{"compound": "Ni2Sn4Y3", "space_group": "C2/m", "method": "DFT (r2SCAN)", "interband ε2 (0.5 eV)": 36, "interband ε2 (0.75 eV)": 29, "interband ε2 (1 eV)": 24, "interband ε2 (1.25 eV)": 25, "interband ε2 (1.5 eV)": 20, "interband ε2 (2 eV)": 15}